RbICl2 (space group R-3m); DFT (r2SCAN); r²SCAN energy gap without spin-orbit interaction 2.32 eV
YZn2Ga (space group No. 63); PET-OMAD-S (machine-learned potential); heat of formation -0.50 eV per atom
Bi2FeTiO6 (space group No. 14); hybrid DFT (HSE06); maximum absolute local magnetic moment on Fe (atomic-sphere integration) 3.45 μ_B
Hf2Co3Zn (space group No. 166); DFT (r2SCAN); imaginary part of the dielectric constant due to interband transitions at 3 eV 16; imaginary part of the dielectric constant due to interband transitions at 5 eV 7.8
ordered Ga0.4Al0.6P0.4Sb0.6 (space group No. 160), pressurized to 6 GPa; DFT-PBEsol; cell volume per atom 23.3 Å³/atom
AgAuIn2O4 (space group No. 187), electrons; r²SCAN + SOC (remark: The undoped crystal's own electrons and holes change the coefficient by 10 μV/K or more up to 10²⁰ per cm³ at 300 K, up to 10²⁰ at 600 K and up to 10²⁰ at 900 K, and the second set's often at heavier doping and lower temperature too. Those values, of which some even have their sign reversed, hang on the overlap, and on giving electrons and holes the same relaxation time. r2SCAN can close a real gap. HSE06 gives these bands a gap of 0.59 eV); 600 K Seebeck coefficient when doped to 1e+18 carriers per cubic centimeter 35 μV/K; 600 K Seebeck coefficient when doped to 1e+19 carriers per cubic centimeter 30 μV/K; 600 K Seebeck coefficient when doped to 1e+20 carriers per cubic centimeter -18 μV/K
Sc3Fe7B2(11-20) surface (space group No. 166); DFT (r2SCAN); γ_surf 2.44 J/m^2
TaIrRuAl (space group R3m); AM05; near-Fermi-level density of states (DOS, window half-width ≈ 0.4 eV) 0.894 states/eV per atom
YSc2AlC (space group No. 123); vdW-DF2; heat of formation -0.63 eV per atom
DySBr (space group No. 59), electrons; hybrid DFT (HSE06); 300 K Seebeck coefficient when doped to 1e+18 carriers per cubic centimeter -519 μV/K; 300 K Seebeck coefficient when doped to 1e+19 carriers per cubic centimeter -329 μV/K; 300 K Seebeck coefficient when doped to 1e+20 carriers per cubic centimeter -189 μV/K; 300 K Seebeck coefficient when doped to 1e+21 carriers per cubic centimeter -92 μV/K
Ni3Sn-type Sc3In; DFT (r2SCAN); bulk elastic modulus 68 GPa
TiNiGa (space group No. 189); DFT (r2SCAN); Fermi-level density of states 0.44 per eV per atom
VSe5 (space group No. 2); r²SCAN+rVV10; largest local moment 1.22 μ_B; magnetisation μ0M 0.00 T; E(lowest non-FM order) − E(FM) -100 meV per magnetic atom
CaPdCu2Si (space group No. 44); DFT (r2SCAN); elastic stiffness C11 122 GPa; elastic stiffness C12 64.9 GPa; elastic stiffness C13 98.8 GPa; elastic stiffness C22 129 GPa; elastic stiffness C23 91.6 GPa; elastic stiffness C33 145 GPa
stannite Cu2CdGeTe4, holes; HSE06 + SOC; 600 K Seebeck coefficient when doped to 1e+18 carriers per cubic centimeter 433 μV/K; 600 K Seebeck coefficient when doped to 1e+19 carriers per cubic centimeter 326 μV/K; 600 K Seebeck coefficient when doped to 1e+20 carriers per cubic centimeter 151 μV/K; 600 K Seebeck coefficient when doped to 1e+21 carriers per cubic centimeter 55 μV/K
Zr3P2 (space group Pnma); DFT (r2SCAN); CIELAB lightness 74; a* 4; CIELAB b* 5; chroma in the CIE L*a*b* colour space 6